Simulation summary

MACE-MPA-0 (machine-learned potential) gives monoclinic Ga₄PAs₃ in Pc, #7 a volume of the conventional unit cell of 366.2 Å³ and a number of formula units Z of 2.